{"formula": "triclinic Tc₃Se₄Cl", "sg": "P1̄", "xc": "HSE", "computed smallest direct band-gap energy E_g,dir [eV]": 1.12, "computed E_gap with SO coupling [eV]": 1.06}
{"formula": "monoclinic Ba₂GeS₅", "sg": "Cm", "xc": "r2SCAN+rVV10", "E_hull [meV per atom]": 88, "cohesive energy [eV/atom]": 4.42, "density [g/cm3]": 3.89}
{"formula": "Sc5Mg2Pt2In", "sg": "P4/mbm", "xc": "r²SCAN", "Im ε_inter at ħω = 3 eV": 9.0, "Im ε_inter at ħω = 5 eV": 10}
{"formula": "YHf2N3", "sg": "P-3m1", "case": "+2% uniaxial strain along [0001]", "xc": "r²SCAN", "electronic density of states near the Fermi level (within about 0.2 eV) [states/eV per atom]": 0.250, "strain energy E_s [meV per atom]": 5.722, "uniaxial stress σ (positive in tension) [GPa]": 7.336}
{"formula": "half-Heusler TiPtSn", "sg": "F-43m", "xc": "r²SCAN", "highest polar longitudinal optical phonon frequency [cm⁻¹]": 239}
{"formula": "triclinic Mg₂InWO₆", "sg": "P1", "xc": "r2SCAN+U", "oxygen 2p occupation number per atom": 5.1, "centroid of the occupied O 2p PDOS (E_VBM = 0) [eV]": -4.19}
{"formula": "orthorhombic MgCoNi", "sg": "Imma", "xc": "r²SCAN", "absorption cross section per unit volume of a small sphere in water from 400 to 700 nm [μm²/μm³]": 19, "absorption cross section per unit volume of a small sphere in water from 700 to 1350 nm [μm²/μm³]": 4.2}
{"formula": "Ti6NiGa2", "sg": "P-62m", "xc": "r²SCAN", "titanium 3d occupation number per atom": 2.9, "E_F-referenced center of mass of the occupied Ti 3d partial DOS [eV]": -1.26, "nickel 3d occupation number per atom": 8.7, "E_F-referenced center of mass of the occupied Ni 3d partial DOS [eV]": -2.87, "gallium 4s occupation number per atom": 1.2, "E_F-referenced center of mass of the occupied Ga 4s partial DOS [eV]": -6.49}
{"formula": "tetragonal SrPd₂AuGe", "sg": "P4/nmm", "xc": "r²SCAN", "optical dielectric constant (real part, 633 nm)": -5.3, "imaginary relative permittivity (2nk) at 633 nm": 19}
{"formula": "Ti4WRh3", "sg": "P4/mmm", "xc": "r²SCAN", "Im ε_inter at ħω = 3 eV": 17, "Im ε_inter at ħω = 5 eV": 12}
{"formula": "orthorhombic MgFeZn", "sg": "Imma", "xc": "r²SCAN", "electric field gradient V_zz at Mg [×10²¹ V/m²]": -0.71, "Mg-site field-gradient asymmetry parameter": 0.98, "Mg quadrupolar coupling constant C_Q (absolute value) [MHz]": 3.39, "highest NQR transition frequency for Mg [MHz]": 0.901, "electric field gradient V_zz at Fe [×10²¹ V/m²]": -9.49, "Fe-site field-gradient asymmetry parameter": 0.01}
{"formula": "trigonal Rb₃Li₂TiF₉", "sg": "P3̄m1", "xc": "r2SCAN shifted to the HSE06 gap", "refractive index at 589 nm (E ⊥ c)": 1.49, "refractive index n_c at 589 nm": 1.50}
{"formula": "LaInO₃/BaZrₓTi₁₋ₓO₃ (x = 0.25) heterojunction (substrate: Ba₀.₅Pb₀.₅SnO₃(001))", "xc": "a dielectric-dependent hybrid with spin–orbit coupling", "remark": "this method failed a lab check: barrier for electrons", "conduction band offset ΔE_c (positive if lower in LaInO₃) [eV]": -1.454}
{"formula": "monoclinic molybdenum(V) fluoride (MoF₅)", "sg": "C2/m", "xc": "r2SCAN+U+rVV10", "paramagnetic Curie–Weiss temperature [K]": -65}
{"formula": "amorphous hafnium-oxygen (33.3 at.% Hf and 66.7 at.% O)", "case": "Mgᵢ", "xc": "HSE", "remark": "this method failed its lab check; a learned potential made the glass; the carrier often lies away from the defect", "site-to-site spread (1σ) of the (+2/+1) transition level above the valence band maximum [eV]": 0.16, "site-to-site spread (1σ) of the (+1/0) transition level above the valence band maximum [eV]": 0.34, "site-to-site spread (1σ) of the (+2/0) transition level above the valence band maximum [eV]": 0.23}
{"formula": "trigonal Cs₂LiRhBr₆", "sg": "P3̄m1", "xc": "r2SCAN+rVV10", "nearest-neighbour Rh–Br distance [angstrom]": 2.51, "nearest-neighbour Li–Br distance [angstrom]": 2.67, "nearest-neighbour Cs–Br distance [angstrom]": 3.72}
{"formula": "Ca2Ni3PtSn4", "sg": "P-4m2", "xc": "r²SCAN", "nearest-neighbour Ni–Sn distance [angstrom]": 2.49, "nearest-neighbour Pt–Sn distance [angstrom]": 2.62, "nearest-neighbour Ca–Sn distance [angstrom]": 3.32}
{"formula": "orthorhombic ordered Ta₁.₅Nb₀.₅Au₃", "sg": "Amm2", "xc": "PET-OMAD-S (machine-learned potential)", "K_0 [GPa]": 182}
{"formula": "tetragonal YCuIn₂", "sg": "I4/mmm", "xc": "r²SCAN", "remark": "metallic, and in good metals electrons carry most of the heat", "electronic thermal conductivity from the Wiedemann–Franz law at room temperature [W/mK]": 46, "bulk-to-shear modulus ratio": 1.63, "longitudinal speed of sound [km/s]": 4.19, "v_t [km/s]": 2.43, "v_m [km/s]": 2.70, "Debye temperature θ_D [K]": 289, "minimal lattice thermal conductivity (k_min) [W/mK]": 0.65}
{"formula": "monoclinic BaHf₂O₅", "sg": "C2/m", "xc": "r²SCAN", "elastic stiffness constant C11 [GPa]": 200, "elastic stiffness constant C12 [GPa]": 96.0, "elastic stiffness constant C13 [GPa]": 88.1, "elastic stiffness constant C22 [GPa]": 308, "elastic stiffness constant C23 [GPa]": 93.5, "elastic stiffness constant C33 [GPa]": 162}
{"formula": "Hf6NbBi2", "sg": "P-62m", "xc": "r²SCAN", "electric field gradient V_zz at Nb [×10²¹ V/m²]": 5.19, "Nb-site field-gradient asymmetry parameter": 0.00, "Nb quadrupolar coupling constant C_Q (absolute value) [MHz]": 40.2, "highest NQR transition frequency for Nb [MHz]": 6.70, "electric field gradient V_zz at Bi [×10²¹ V/m²]": -1.60, "Bi-site field-gradient asymmetry parameter": 0.00}
{"formula": "rhombohedral CaOsF₆", "sg": "R3̄", "xc": "r²SCAN", "formation energy from the elements [eV/atom]": -2.76}
{"formula": "orthorhombic Nb₅Pt₃", "sg": "Cmmm", "xc": "r²SCAN", "color coordinate L*": 82, "CIELAB a*": 0.00, "CIELAB b*": 3, "C* (CIELAB color)": 3}
{"formula": "tetragonal CaMg₆NiO₈", "sg": "P4/mmm", "xc": "r2SCAN+U", "mean Ca Bader volume [Å³]": 9.6, "mean Mg Bader volume [Å³]": 4.7, "mean Ni Bader volume [Å³]": 8.8, "mean O Bader volume [Å³]": 14.1}